DFT results

ordered Cd0.5Zn0.5Te in R3m by MACE-MPA-0 (machine-learned potential) → unit cell volume (hexagonal axes) 398.8 Å³, number of atoms in the cell 12
Ta4Ti2CN5 in P3m1 by r2SCAN meta-GGA → volume of the conventional unit cell (Z = 1) 127.2 Å³